[r²SCAN] Ti2Co (I4/mcm), neutral Va(Co), supercell of 24 atoms: average outward displacement of the defect's nearest neighbors = 0.002 Å, largest host-atom relaxation distance = 0.029 Å
[r2SCAN+U+rVV10] Fe3(SO4)2(OH)5·2H2O (P1): energy above hull (E_hull) = 0.0 meV per atom, crystallographic density D_x = 3.04 g/cm³ [experiment: (H3O)Fe3(SO4)2(OH)6 (hydronium jarosite, R-3m): density 3.01 g/cm³]
[r2SCAN+U] Ba3Cr2O7 (P-1): Bader volume averaged over Ba sites = 21.8 Å3, Bader volume averaged over Cr sites = 7.0 Å3, Bader volume averaged over O sites = 12.3 Å3
[r²SCAN] Y2Rh3Sn5 (Cmc21): heat of formation = -0.76 eV/atom
[PBEsol] Ca2MoO5 (C2), -2.25% biaxial strain in the (001) plane: theoretical smallest valence-to-conduction band gap at the same k-point = 3.114 eV
[HSE06] Sr3Y2BiCu3FeO12 (Amm2): theoretical energy band gap = 2.52 eV
[r²SCAN] (10-10)-oriented Ta5N6 surface (P63/mcm), TaN2-terminated, with Ta2N2 beneath: work function Φ = 4.04 eV
[r2SCAN with HSE06 band edges] WB on GaSb(001) (remark: this method failed its lab check): Schottky barrier Φ_n = 0.31 eV, Schottky barrier Φ_p = 0.23 eV